Simulation summary

* Ti4VNi2Cu (space group P4/mmm): r²SCAN net magnetic moment 0.01 μB per formula unit
* Ca4SbI5 (space group C2/m): r2SCAN+rVV10 magnetic moment per formula unit 0.00 μB